First-principles data

- NiLaSrO4 [I4mm]: HSE06 density of states N(E) averaged over approximately EF ± 0.2 eV 0.097 states/eV per atom, DOS spin polarization near EF 100 %, maximum site-projected spin moment 1.201 μ_B
- Be2NaRb3F8 [P-3m1], conduction electrons: HSE06+SOC peak thermoelectric power factor per relaxation time at room temperature 3.0 ×10¹⁰ W/(m K² s), peak thermoelectric power factor per relaxation time at 600 K 8.4 ×10¹⁰ W/(m K² s), peak thermoelectric power factor per relaxation time at 900 K 16 ×10¹⁰ W/(m K² s)
- Sc6Sb5Se [C2/m], (131) slab, Sc6Sb5Se termination above Sc6Sb5Se: r2SCAN WF 3.96 eV
- UBaP2S8 [P42/mbc], 300 K: r²SCAN+rVV10 frequency below which phonons contribute 50% of κL in 100 nm grains 32 cm-1, frequency below which phonons contribute 90% of κL in 100 nm grains 72 cm-1
- C22H30N12NiO8 [P-1]: r²SCAN+rVV10 ΔEf -0.30 eV per atom
- Tl2BaNp3O12 [R-3m]: r2SCAN atomic volume 17.8 Å³/atom
- pyrochlore silver metaantimonate: HSE06 clamped-ion dielectric permittivity ε(∞) 3.90, refractive index (RI) 1.98, birefringence 0.000, below-bandgap Fresnel reflectance 0.107, electronic polarizability 7.98 Å³ per formula unit
- Al5Cu2Ni2Co [P4mm]: HSE06 calculated Eg 0.00 eV